Calculated properties

## a-Ge27As25Te29Se19
r2SCAN+rVV10 results
remark: a learned potential made the glass
mass density ρ_m: 4.999 g/cm^3
Young's modulus of elasticity: 23.950 GPa
mean number of nearest neighbours: 2.800
mean bond distance: 2.539 angstrom
formation energy: 0.004 eV/atom

## BiMo2O7(O3) (P21/m)
r2SCAN+rVV10 results
formation enthalpy: -1.48 eV/atom

## AgCrTiS4 (P1)
r2SCAN meta-GGA results
magnetic moment per atom: 0.00 μB/atom

## Li2TlAsS4 (I-42m)
HSE06+BSE results
ground-state direct-exciton binding energy: 0.350 eV

## DyHO2 (P21/m)
DFT (PBEsol) results
DOS within ~0.2 eV of E_F: 1.614 states/eV per atom
degree of spin polarisation around E_F: -100 %
largest local magnetic moment (spin contribution): 4.844 μ_B
experimental value: ordered moment 9.4 μB (monoclinic, for Dy, 4.2 K)

## MnFe6P4 (P-6m2)
r2SCAN meta-GGA results
Mn 3d projected DOS at the Fermi level (states/eV per Mn atom): 0.37
Fe 3d projected DOS at the Fermi level (states/eV per Fe atom): 0.72
P 3p projected DOS at the Fermi level (states/eV per P atom): 0.17

## RhPd2 (Immm)
r2SCAN meta-GGA results
450 nm reflectance: 70 %
550 nm reflectance: 72 %
633 nm reflectance: 75 %
650 nm reflectance: 75 %

## Ti2FeRu4RhB2 (P2/m)
r2SCAN meta-GGA results
Bader partial charge averaged over Ti sites: 1.55 e
Bader partial charge averaged over Fe sites: 0.47 e
Bader partial charge averaged over Ru sites: -0.59 e
Bader partial charge averaged over Rh sites: -0.70 e
Bader partial charge averaged over B sites: -0.25 e